First-principles data

We ran r2SCAN+U on RbTl<sub>2</sub>WF<sub>6</sub> [C2/m] and found that its Rb 4p PDOS per atom integrated over occupied states is 6.0, its mean energy of the filled rubidium 4p states measured from the valence band edge is -10.48 eV, its Tl 6s PDOS per atom integrated over occupied states is 1.9, its mean energy of the filled thallium 6s states measured from the valence band edge is -4.46 eV, its Tl 6p PDOS per atom integrated over occupied states is 0.4 and its mean energy of the filled thallium 6p states measured from the valence band edge is -5.13 eV. We ran r2SCAN on Mg<sub>5</sub>Au<sub>6</sub> [Immm] and found that its Au 5d PDOS per atom integrated over occupied states is 9.8 and its barycentre of the filled part of the Au 5d band referenced to the Fermi energy is -4.85 eV. When SrRh<sub>2</sub>PdGa<sub>4</sub> [R-3m] is calculated with r2SCAN, the Rh 4d PDOS per atom integrated over occupied states is 8.4, the barycentre of the filled part of the Rh 4d band referenced to the Fermi energy is -2.60 eV, the Pd 4d PDOS per atom integrated over occupied states is 9.2, the barycentre of the filled part of the Pd 4d band referenced to the Fermi energy is -3.99 eV, the Ga 4s PDOS per atom integrated over occupied states is 1.2 and the barycentre of the filled part of the Ga 4s band referenced to the Fermi energy is -6.72 eV. We ran r2SCAN+U on BaFe<sub>2</sub>(P<sub>2</sub>O<sub>7</sub>)<sub>2</sub> [P-1] and found that its O 2p PDOS per atom integrated over occupied states is 5.1 and its mean energy of the filled oxygen 2p states measured from the valence band edge is -2.82 eV. When Li<sub>2</sub>In<sub>2</sub>SiS<sub>6</sub> [Cc] is calculated with r2SCAN, the In 5s PDOS per atom integrated over occupied states is 0.9, the mean energy of the filled indium 5s states measured from the valence band edge is -5.70 eV, the In 5p PDOS per atom integrated over occupied states is 1.5, the Si 3p PDOS per atom integrated over occupied states is 2.2, the S 3p PDOS per atom integrated over occupied states is 4.8 and the mean energy of the filled sulfur 3p states measured from the valence band edge is -1.85 eV. When Sc<sub>2</sub>TaCo<sub>2</sub> [Immm] is calculated with r2SCAN, the Sc 3d PDOS per atom integrated over occupied states is 1.8, the barycentre of the filled part of the Sc 3d band referenced to the Fermi energy is -1.89 eV, the Ta 5d PDOS per atom integrated over occupied states is 4.3, the barycentre of the filled part of the Ta 5d band referenced to the Fermi energy is -2.18 eV, the Co 3d PDOS per atom integrated over occupied states is 7.9 and the barycentre of the filled part of the Co 3d band referenced to the Fermi energy is -2.12 eV. When Rb<sub>3</sub>Na<sub>2</sub>CuF<sub>9</sub> [P-3m1] is calculated with r2SCAN, the Rb 4p PDOS per atom integrated over occupied states is 6.0, the barycentre of the filled part of the Rb 4p band referenced to the Fermi energy is -6.95 eV, the Cu 3d PDOS per atom integrated over occupied states is 8.6, the barycentre of the filled part of the Cu 3d band referenced to the Fermi energy is -3.25 eV, the F 2p PDOS per atom integrated over occupied states is 5.7 and the barycentre of the filled part of the F 2p band referenced to the Fermi energy is -1.41 eV. When Ba<sub>2</sub>YTaS<sub>6</sub> [R-3m] is calculated with r2SCAN+rVV10, the Ba 5p PDOS per atom integrated over occupied states is 6.0, the mean energy of the filled barium 5p states measured from the valence band edge is -12.94 eV, the Y 4d PDOS per atom integrated over occupied states is 2.0, the Ta 5d PDOS per atom integrated over occupied states is 3.5, the S 3p PDOS per atom integrated over occupied states is 4.9 and the mean energy of the filled sulfur 3p states measured from the valence band edge is -2.29 eV.